Computed values

At the r2SCAN+rVV10 level, Cs2NaRhF6 (P63mc, no. 186) shows a magnetic moment per atom of 0.0 μB/atom. According to DFT-PBEsol, PdGa5 (I4/mcm, no. 140) has a magnetic moment per atom of 0.0 μB/atom. According to r2SCAN+rVV10, Cs2TlBiI6 (C2/m, no. 12) has a magnetic moment per atom of 0.0 μB/atom. According to DFT (r2SCAN), PbMg(CO3)2 (R32, no. 155) has a magnetic moment per atom of 0.0 μB/atom. At the DFT (r2SCAN) level, CuAu3 (Pm-3m) shows a magnetic moment per atom of 0.0 μB/atom. At the DFT (r2SCAN) level, Ca2LaPb (P4/mmm, no. 123) shows a magnetic moment per atom of 0.1 μB/atom. According to hybrid DFT (HSE06), KNbS2 (P63/mmc, no. 194) has a magnetic moment per atom of 0.0 μB/atom. At the DFT (r2SCAN) level, Cs2Au2Bi (P-3m1, no. 164) shows a magnetic moment per atom of 0.0 μB/atom. At the DFT (r2SCAN) level, KCu4AuS2 (P4/mmm, no. 123) shows a magnetic moment per atom of 0.0 μB/atom. According to r2SCAN+rVV10, ordered CsAgI0.5Br1.5 (P-4m2, no. 115) has a magnetic moment per atom of 0.0 μB/atom. According to r2SCAN+U, FeRu(BO3)2 (P-1, no. 2) has a magnetic moment per atom of 0.0 μB/atom. According to r2SCAN+rVV10, Cs2NbOBr5 (I4mm, no. 107) has a magnetic moment per atom of 0.0 μB/atom. At the DFT (r2SCAN) level, WZn7 (Fm-3m, no. 225) shows a magnetic moment per atom of 0.0 μB/atom. At the r2SCAN+U level, Ruddlesden–Popper Sr3V2O7 (I4/mmm) shows a magnetic moment per atom of 0.0 μB/atom. At the DFT (r2SCAN) level, Er3Cu4Sn4 (Immm, no. 71) (remark: 4f moments left out) shows a magnetic moment per atom of 0.0 μB/atom. According to r2SCAN+rVV10, LuO(OH) (P21/m) has a magnetic moment per atom of 0.0 μB/atom. At the optB86b-vdW level, BiSbTe2S (R3m, no. 160) shows a magnetic moment per atom of 0.0 μB/atom. At the DFT (r2SCAN) level, Hg4Nb3S6 (P-62m, no. 189) shows a magnetic moment per atom of 0.0 μB/atom. At the DFT (r2SCAN) level, Nb2Co4GaGe (P4/mmm) shows a magnetic moment per atom of 0.6 μB/atom. According to rev-vdW-DF2, γ-InSe (R3m, no. 160) has a magnetic moment per atom of 0.0 μB/atom. At the DFT (r2SCAN) level, TiSb12O20 (I23) shows a magnetic moment per atom of 0.0 μB/atom. At the DFT (r2SCAN) level, Li4CaAs2 (P63/mmc, no. 194) shows a magnetic moment per atom of 0.0 μB/atom. According to DFT-PBEsol, LaThP2 (P4/mmm, no. 123) has a magnetic moment per atom of 0.0 μB/atom. At the r2SCAN+rVV10 level, LaNi5P3 (Cmcm, no. 63) shows a magnetic moment per atom of 0.0 μB/atom. At the DFT (r2SCAN) level, SrCu3Zn2 (P6/mmm, no. 191) shows a magnetic moment per atom of 0.0 μB/atom. According to r2SCAN+rVV10, Ga2SO2F4(SO4)2 (Cm, no. 8) has a magnetic moment per atom of 0.0 μB/atom. According to r2SCAN+rVV10, MoCoB (Pnma, no. 62) has a magnetic moment per atom of 0.0 μB/atom. According to DFT-PBEsol, BaBeP (P-6m2, no. 187) has a magnetic moment per atom of 0.0 μB/atom. At the r2SCAN+rVV10 level, Eu2OI2 (P-3m1, no. 164) shows a magnetic moment per atom of 2.8 μB/atom. At the r2SCAN+D4 level, ThNI (R-3m) shows a magnetic moment per atom of 0.0 μB/atom. At the HSEsol level, BaY2Se4 (P2/m, no. 10) shows a magnetic moment per atom of 0.0 μB/atom. At the DFT-PBE level, Ag3F14 (I4/m, no. 87) shows a magnetic moment per atom of 0.1 μB/atom.